Calculated properties

With DFT-r2SCAN, we obtain for SrIn(PO$_{4}$)$_{2}$ (C2/m) a Fermi-level DOS projected onto Sr 4d orbitals (per eV per Sr atom) of 0.026, a Fermi-level DOS projected onto In 5s orbitals (per eV per In atom) of 0.003, a Fermi-level DOS projected onto In 5p orbitals (per eV per In atom) of 0.015, a Fermi-level DOS projected onto P 3p orbitals (per eV per P atom) of 0.008 and a Fermi-level DOS projected onto O 2p orbitals (per eV per O atom) of 0.62.

With r²SCAN+SOC, we obtain for conduction-band electrons in Cs$_{3}$ReO$_{5}$ (Cmcm) a thermoelectric power (TEP) at 600 K with doping of 1e+18 per cubic centimetre of -714 uV/K, a thermoelectric power (TEP) at 600 K with doping of 1e+19 per cubic centimetre of -516 uV/K, a thermoelectric power (TEP) at 600 K with doping of 1e+20 per cubic centimetre of -318 uV/K and a thermoelectric power (TEP) at 600 K with doping of 1e+21 per cubic centimetre of -124 uV/K.

Calculations on Sr$_{2}$Ir$_{3}$Zn$_{9}$ (C2/c) with DFT-r2SCAN yield a mean Bader effective charge Q$_{B}$ of Sr of 1.37 e, a mean Bader effective charge Q$_{B}$ of Ir of -1.36 e and a mean Bader effective charge Q$_{B}$ of Zn of 0.15 e.

With DFT (LDA), we obtain for GaAlPSb (Pmc21) (remark: doubtful: the gap is so narrow that the bands may be inverted) a hole conductivity effective mass (directional harmonic mean) of 0.195 m_e.

Calculations on VW$_{4}$S$_{9}$Te (R3m) with rev-vdW-DF2 yield an electronic DOS in a window of about ±0.4 eV centered on the Fermi energy of 0.174 states/eV per atom, a spin polarization around the Fermi energy of -17.77 % and a largest single-site spin moment (m$_{max}$) of 0.694 μB.

As measured, unstrained Mo3Si (Pm-3n) has a band gap of 0 eV (a metal, no gap). Calculations on A15 Mo$_{3}$Si (with the lattice vectors of Mo$_{3}$Al) with DFT (LDA) yield a calculated energy gap of 0.00 eV.

With DFT-r2SCAN, we obtain for TiV3Ga2C2 (P3m1) a L* of 76, an a* coordinate in CIELAB color space of -2, a CIELAB b* (+ yellow, − blue) of -1 and a chroma C* of 2.

Calculations on MoCl3 (R-3c) with DFT-HSE06 (remark: not the ground state) yield a lowest ω$_{opt}$(Γ) (< 0 if imaginary) of 106.9 cm-1.

With DFT-r2SCAN, we obtain for TiCo$_{2}$Zn (Fm$\bar{3}$m) a Fermi-level DOS projected onto Ti 3d orbitals (per eV per Ti atom) of 0.40, a Fermi-level DOS projected onto Co 3d orbitals (per eV per Co atom) of 0.46 and a Fermi-level DOS projected onto Zn 3d orbitals (per eV per Zn atom) of 0.022.

Calculations on SiGe3 (P3m1) with DFT-PBEsol (remark: doubtful: the gap is so narrow that the bands may be crossed or inverted) yield a calculated minimum direct band gap of 0.058 eV.

With DFT-r2SCAN, we obtain for Ba$_{2}$AlTaO$_{6}$ (Fm$\bar{3}$m) (under 15 GPa) a lowest ω$_{opt}$(Γ) (< 0 if imaginary) of 157.6 cm-1, an average lattice thermal conductivity at room temperature of 17.39 W/mK and a mean κ$_{lat}$ of the monoisotopic crystal at room temperature of 17.50 W/mK.

With r²SCAN+U, we obtain for LiCrF$_{4}$ (I4$_{1}$md) an on-site magnetic moment m_Cr of 2.37 μB.

Calculations on K2NiF4-type Ca$_{2}$SiO$_{4}$ (+1.5% [001]/[100] shear strain) with DFT-HSE06 yield a lowest ω$_{opt}$(Γ) (< 0 if imaginary) of 197.7 cm-1.

With r²SCAN with HSE06 band edges, we obtain for silicon(110) with a Rh$_{2}$Si overlayer, with H segregated at the interface (remark: this method failed its lab check) a Schottky barrier to the conduction band of 0.52 eV and a Schottky barrier to the valence band of 0.60 eV.

With r²SCAN+rVV10, we obtain for Ag$_{2}$AuSnTe$_{4}$ (I$\bar{4}$2m) a ΔE$_{f}$ of -0.07 eV/atom.

Calculations on Sr$_{4}$Ni$_{3}$O$_{9}$ (P321) with r²SCAN+U yield a net magnetization of 0.04 μ_B/atom.

Calculations on indium phosphide (110) on top of indium antimonide (110) with r²SCAN+rVV10 yield an ideal work of separation of 0.64 J/m², a minimum distance across the interface d$_{min}$ of 2.55 angstrom and a dipole-induced potential shift at the interface of 0.31 eV.

With r²SCAN+rVV10, we obtain for La$_{2}$BiSb (R$\bar{3}$m) a ΔE$_{f}$ of -1.41 eV/atom.

With HSE06+SOC, we obtain for the junction between Al$_{0.4375}$Ga$_{0.5625}$As$_{0.4375}$Sb$_{0.5625}$ and In$_{x}$Al$_{1-x}$As (x = 0.5) (substrate: InP(001)) a conduction band lineup (In$_{0.5}$Al$_{0.5}$As measured from Al$_{0.4375}$Ga$_{0.5625}$As$_{0.4375}$Sb$_{0.5625}$) of -0.420 eV, a valence band lineup (Al$_{0.4375}$Ga$_{0.5625}$As$_{0.4375}$Sb$_{0.5625}$ measured from In$_{0.5}$Al$_{0.5}$As) of 0.565 eV, a calculated E$_{g}$(Al$_{0.4375}$Ga$_{0.5625}$As$_{0.4375}$Sb$_{0.5625}$) of 1.284 eV and a calculated E$_{g}$(In$_{0.5}$Al$_{0.5}$As) of 1.429 eV.

Calculations on In$_{2}$Te$_{2}$S (Imm2) with r²SCAN+rVV10 yield a nearest-neighbour In–S distance of 2.42 angstrom and a nearest-neighbour In–Te distance of 2.81 angstrom.

Calculations on Rb2NaVOF5 (I4mm) (temperature: 300) with r²SCAN+U (remark: without scattering by spins) yield a largest eigenvalue of κ$_{lat}$ (r2SCAN+U, phonon BTE, T = 300 K) of 1.94 W/mK, an average lattice thermal conductivity of the isotopically pure crystal at room temperature (BTE, r2SCAN+U) of 1.93 W/mK, a κ$_{ph}$,a (300 K, r2SCAN+U BTE) of 1.94 W/mK, a κ$_{lat}$,b (300 K, BTE, r²SCAN+U) of 1.94 W/mK and a κ$_{L}$ along c at room temperature (r2SCAN+U, phonon BTE) of 1.91 W/mK.

Calculations on AlSiSe (R$\bar{3}$m) (calculated at 600 K) with r²SCAN+rVV10 yield a median mean free path of heat-carrying phonons of 48 nm, a median velocity of the phonons responsible for heat conduction of 2.9 km s⁻¹ and a median phonon scattering time for heat-carrying modes of 16 ps.

Calculations on SiGeSe$_{2}$S$_{2}$ (P2$_{1}$) ((2,2) superlattice) with GLLB-SC yield a conduction-band effective mass of 1.14 m_e.

With r²SCAN+rVV10, we obtain for Tl4Nb2O7 (P-3m1) a conduction-band effective mass of 0.46 m_e.

With r²SCAN with HSE06 band edges, we obtain for Pb on Bi's site in Bi7Nb3O18 (P1) (site 1a at 0.91 0.71 0.41, in the growth that favours it most) an energy of formation for net charge -1 with the electron chemical potential at the VBM of 1.84 eV.

Calculations on Sr$_{4}$N$_{4}$ClF (C2) with DFT-r2SCAN yield a ΔE$_{f}$ of -1.53 eV/atom.

Calculations on Rb$_{4}$TlI$_{5}$ (Immm) with r²SCAN+rVV10 yield an energy above hull (E$_{hull}$) of 7 meV atom⁻¹, a cohesive energy per atom of 2.80 eV/atom, a theoretical density of 4.15 g cm⁻³ and a DFT+SOC formation energy of -1.477 eV/atom.

With r²SCAN+rVV10, we obtain for NaAuPo (Pnma) an average Bader volume per Na atom of 9.9 Å3, an average Bader volume per Au atom of 31.4 Å3 and an average Bader volume per Po atom of 47.6 Å3.

With vdW-DF2, we obtain for La$_{6}$MnZnN$_{2}$ (I4/mmm) (-2.4% (110) biaxial strain) a calculated energy gap of 0.00 eV.

With DFT-HSE06, we obtain for TiW (Fd$\bar{3}$m) a lowest ω$_{opt}$(Γ) (< 0 if imaginary) of 139.1 cm-1.

Calculations on P63/mcm Zr5Ge3(10-10) on P4/mmm FePt(001) with r²SCAN+rVV10 yield a minimum distance across the interface d$_{min}$ of 2.42 angstrom.

Calculations on FeIn$_{2}$TeSe$_{3}$ (P1) (calculated at 600 K) with r²SCAN+rVV10 yield a 50% thermal conductivity accumulation frequency at 100 nm grain size of 33 cm-1 and a 90% thermal conductivity accumulation frequency at 100 nm grain size of 62 cm-1.